Q: What does r²SCAN give for tetragonal intermetallic TaPt9Ga2 in P4/mmm, No. 123?
A: The shear modulus G is 86.5 GPa, the modulus of elasticity in tension is 232 GPa, the Poisson ratio (ν) is 0.34, the calculated density is 18.9 g/cc, the B is 245 GPa and the universal anisotropy is 0.19.

Task: estimate the r²SCAN result for cubic barium scandium plutonium oxide Ba2ScPuO6 in Fm-3m, No. 225.
Answer: shear modulus G 71.9 GPa, modulus of elasticity in tension 184 GPa, Poisson ratio (ν) 0.28, calculated density 7.21 g/cc, B 139 GPa and universal anisotropy 0.04

Q: What does r²SCAN give for tetragonal rubidium barium mercury antimonide RbBaHgSb in P4/nmm, No. 129?
A: The shear modulus G is 12 GPa and the modulus of elasticity in tension is 31 GPa.

Q: What does r²SCAN give for orthorhombic La3CSb in Cmcm, No. 63?
A: The shear modulus G is 32 GPa and the modulus of elasticity in tension is 81 GPa.

Task: estimate the r²SCAN+rVV10 result for hexagonal yttrium manganese antimonide Y6MnSb2 in P-62m, No. 189.
Answer: shear modulus G 38.6 GPa, modulus of elasticity in tension 95.4 GPa, Poisson ratio (ν) 0.24, calculated density 5.50 g/cc, B 59.4 GPa and universal anisotropy 0.25

Q: What does r²SCAN+rVV10 give for rhombohedral ordered SrSe0.75S0.25 in R-3m, No. 166?
A: The shear modulus G is 32.1 GPa, the modulus of elasticity in tension is 78.8 GPa, the Poisson ratio (ν) is 0.23, the calculated density is 4.35 g/cc, the B is 48.5 GPa and the universal anisotropy is 0.65.

Task: estimate the r²SCAN result for Mo2Ir5Pt in Amm2.
Answer: shear modulus G 172 GPa, modulus of elasticity in tension 445 GPa, Poisson ratio (ν) 0.29, calculated density 19.3 g/cc, B 351 GPa and universal anisotropy 0.13

Q: What does r²SCAN give for Sc4Rh3Au in Pmmm?
A: The shear modulus G is 39.7 GPa, the modulus of elasticity in tension is 109 GPa, the Poisson ratio (ν) is 0.37, the calculated density is 8.23 g/cc, the B is 140 GPa and the universal anisotropy is 1.8.